Calculated properties

formula  symmetry  functional  result
Ba2ZrSnO6  P4/mmm  MACE-MPA-0+D3(BJ) (machine-learned potential)  unit cell volume 147.7 Å³; number of formula units Z 1; volume per atom 14.77 Å³
B₂SiV₅ T2 phase  -  PBEsol  conventional cell volume (Z = 4) 349.8 Å³
CsO₂Y  No. 194  HSE06  cell volume V (8 atoms) 147.0 Å³
KNiPO4·H2O  Pmn21  r2SCAN+U+rVV10  volume of the conventional unit cell 210.6 Å³; number of formula units Z 2